Calculated properties

Q: What does r2SCAN+rVV10 with HSE06 band edges give for the ZnF2 (101) (P42/mnm)/BaSiO3 (001) (P212121) interface?
A: The valence-band edge of ZnF2 above that of BaSiO3 is -0.896 eV and the conduction-band edge of ZnF2 above that of BaSiO3 is -1.20 eV.

Task: estimate the r2SCAN+rVV10 with HSE06 band edges result for the MgGeN2 (010) (Pna21)/Ta3N5 (110) (Cmcm) interface.
Answer: valence-band edge of MgGeN2 above that of Ta3N5 -0.575 eV and conduction-band edge of MgGeN2 above that of Ta3N5 1.36 eV

Task: estimate the r2SCAN+rVV10 with HSE06 band edges result for the AgYTe2 (001) (P-421m)/Ba2ZnBi2 (010) (Ibam) interface.
Answer: valence-band edge of AgYTe2 above that of Ba2ZnBi2 -1.40 eV and conduction-band edge of AgYTe2 above that of Ba2ZnBi2 0.00 eV

Q: What does r2SCAN+rVV10 with HSE06 band edges give for the PbTe (100) (Fm-3m)/CdCl2 (0001) (R-3m) interface?
A: The valence-band edge of PbTe above that of CdCl2 is 4.16 eV.

Q: What does r2SCAN+rVV10 with HSE06 band edges give for P-4m2 CdZnTe2(100) [zincblende (110)] on P213 FeSi(100), fit 4?
A: The valence-band edge of CdZnTe2 above that of FeSi is 0.0884 eV and the conduction-band edge of CdZnTe2 above that of FeSi is 0.162 eV.

Q: What does r2SCAN+rVV10 with HSE06 band edges give for the BaZrO3 (100) (Pm-3m)/TiO2 (100) (P42/mnm) interface?
A: The valence-band edge of BaZrO3 above that of TiO2 is 0.288 eV and the conduction-band edge of BaZrO3 above that of TiO2 is 1.59 eV.

Q: What does r2SCAN+rVV10 with HSE06 band edges give for the TlBr (110) (Pm-3m)/MoSe2 (0001) (P63/mmc) interface, fit 2?
A: The valence-band edge of TlBr above that of MoSe2 is -0.403 eV and the conduction-band edge of TlBr above that of MoSe2 is 0.0459 eV.

Q: What does r2SCAN+rVV10 with HSE06 band edges give for P63/mmc SrCuAs(10-10) on F-43m SiGe(110)?
A: The valence-band edge of SrCuAs above that of SiGe is 0.46 eV and the conduction-band edge of SrCuAs above that of SiGe is -0.03 eV.

Q: What does r2SCAN+rVV10 with HSE06 band edges give for the CdCN2 (11-20) (R-3m)/YVO4 (100) (I41/amd) interface?
A: The valence-band edge of CdCN2 above that of YVO4 is 2.15 eV and the conduction-band edge of CdCN2 above that of YVO4 is 1.29 eV.

Q: What does r2SCAN+rVV10 with HSE06 band edges give for Fm-3m SrF2(111) on Pnma BaI2(001)?
A: The valence-band edge of SrF2 above that of BaI2 is -4.27 eV and the conduction-band edge of SrF2 above that of BaI2 is 0.900 eV.

Task: estimate the r2SCAN+rVV10 with HSE06 band edges result for the Sc2S3 (001) (Fddd)/Ca2Nb2O7 (110) (Fd-3m) interface.
Answer: valence-band edge of Sc2S3 above that of Ca2Nb2O7 0.889 eV and conduction-band edge of Sc2S3 above that of Ca2Nb2O7 -0.106 eV

Task: estimate the r2SCAN+rVV10 with HSE06 band edges result for P-3m1 La2O3(0001) on P41212 TeO2(110).
Answer: valence-band edge of La2O3 above that of TeO2 -0.419 eV and conduction-band edge of La2O3 above that of TeO2 0.730 eV

Task: estimate the r2SCAN+rVV10 with HSE06 band edges result for I4/mcm KN3(100) on P21/m V2O5(001).
Answer: valence-band edge of KN3 above that of V2O5 1.93 eV and conduction-band edge of KN3 above that of V2O5 4.62 eV

Task: estimate the r2SCAN+rVV10 with HSE06 band edges result for Fm-3m NaF(100) on Fm-3m CaS(100).
Answer: valence-band edge of NaF above that of CaS -4.22 eV and conduction-band edge of NaF above that of CaS 1.22 eV

Q: What does r2SCAN+rVV10 with HSE06 band edges give for the PtO2 (110) (Pnnm)/Ca2SnO4 (101) (Pbam) interface?
A: The valence-band edge of PtO2 above that of Ca2SnO4 is -0.09 eV and the conduction-band edge of PtO2 above that of Ca2SnO4 is -2.45 eV.

Task: estimate the r2SCAN+rVV10 with HSE06 band edges result for Fd-3m C(100) on Pnna GeAsSe(001).
Answer: valence-band edge of C above that of GeAsSe 0.44 eV and conduction-band edge of C above that of GeAsSe 3.47 eV

Task: estimate the r2SCAN+rVV10 with HSE06 band edges result for the ZnSiAs2 (110) (I-42d)/Si (110) (Fd-3m) interface.
Answer: valence-band edge of ZnSiAs2 above that of Si -0.0880 eV and conduction-band edge of ZnSiAs2 above that of Si 0.490 eV

Task: estimate the r2SCAN+rVV10 with HSE06 band edges result for the Al2O3 (0001) (R-3c)/CaZn2P2 (0001) (P-3m1) interface.
Answer: valence-band edge of Al2O3 above that of CaZn2P2 -2.89 eV and conduction-band edge of Al2O3 above that of CaZn2P2 3.81 eV

Q: What does r2SCAN+rVV10 with HSE06 band edges give for the NdS2 (100) (P21/c)/InP (100) (F-43m) interface (remark: 4f levels left out)?
A: The valence-band edge of NdS2 above that of InP is -0.771 eV and the conduction-band edge of NdS2 above that of InP is -1.14 eV.

Q: What does r2SCAN+rVV10 with HSE06 band edges give for P4/nmm CaHCl(001) on Pnma InSbS3(001)?
A: The valence-band edge of CaHCl above that of InSbS3 is -0.73 eV and the conduction-band edge of CaHCl above that of InSbS3 is 2.04 eV.

Task: estimate the r2SCAN+rVV10 with HSE06 band edges result for the SnTe (111) (Fm-3m)/Sr3GaN3 (0001) (P63/m) interface.
Answer: valence-band edge of SnTe above that of Sr3GaN3 1.71 eV and conduction-band edge of SnTe above that of Sr3GaN3 0.545 eV

Q: What does r2SCAN+rVV10 with HSE06 band edges give for F-43m ZnSe(111)A on Fm-3m ThO2(111), fit 2?
A: The valence-band edge of ZnSe above that of ThO2 is 2.47 eV and the conduction-band edge of ZnSe above that of ThO2 is -1.22 eV.

Q: What does r2SCAN+rVV10 with HSE06 band edges give for P63/mmc MoTe2(0001) on P3121 Te(10-10)?
A: The valence-band edge of MoTe2 above that of Te is -0.456 eV and the conduction-band edge of MoTe2 above that of Te is 0.340 eV.

Task: estimate the r2SCAN+rVV10 with HSE06 band edges result for the HfO2 (001) (P42/nmc)/InF3 (10-14) (R-3c) interface.
Answer: valence-band edge of HfO2 above that of InF3 1.93 eV and conduction-band edge of HfO2 above that of InF3 1.80 eV

Q: What does r2SCAN+rVV10 with HSE06 band edges give for the LaScO3 (100) (Pnma)/BaTiO3 (11-20) (R3m) interface?
A: The valence-band edge of LaScO3 above that of BaTiO3 is -0.0395 eV and the conduction-band edge of LaScO3 above that of BaTiO3 is 2.13 eV.

Q: What does r2SCAN+rVV10 with HSE06 band edges give for Fm-3m K2Te(110) on Pm-3m PbTiO3(110)?
A: The valence-band edge of K2Te above that of PbTiO3 is 1.13 eV and the conduction-band edge of K2Te above that of PbTiO3 is 1.20 eV.

Q: What does r2SCAN+rVV10 with HSE06 band edges give for the AgCoO2 (10-10) (P63/mmc)/Ge (110) (Fd-3m) interface?
A: The valence-band edge of AgCoO2 above that of Ge is -1.86 eV and the conduction-band edge of AgCoO2 above that of Ge is 0.265 eV.

Task: estimate the r2SCAN+rVV10 with HSE06 band edges result for I41/a BaWO4(001) on Pmc21 AlInN2(100) [wurtzite (11-20)].
Answer: valence-band edge of BaWO4 above that of AlInN2 -2.26 eV and conduction-band edge of BaWO4 above that of AlInN2 1.44 eV

Task: estimate the r2SCAN+rVV10 with HSE06 band edges result for the Ba3V2O8 (0001) (R-3m)/MoS2 (0001) (P63/mmc) interface.
Answer: valence-band edge of Ba3V2O8 above that of MoS2 0.11 eV and conduction-band edge of Ba3V2O8 above that of MoS2 4.00 eV

Q: What does r2SCAN+rVV10 with HSE06 band edges give for the Ag2BaSnSe4 (010) (I222)/SrF2 (111) (Fm-3m) interface?
A: The valence-band edge of Ag2BaSnSe4 above that of SrF2 is 5.07 eV and the conduction-band edge of Ag2BaSnSe4 above that of SrF2 is -3.13 eV.

Task: estimate the r2SCAN+rVV10 with HSE06 band edges result for the Ca2V2O7 (101) (P-1)/CaMoO4 (112) (I41/a) interface.
Answer: valence-band edge of Ca2V2O7 above that of CaMoO4 0.000866 eV and conduction-band edge of Ca2V2O7 above that of CaMoO4 -0.309 eV

Q: What does r2SCAN+rVV10 with HSE06 band edges give for the La2SiO5 (010) (P21/c)/SrSe (100) (Fm-3m) interface?
A: The valence-band edge of La2SiO5 above that of SrSe is -2.42 eV and the conduction-band edge of La2SiO5 above that of SrSe is 0.887 eV.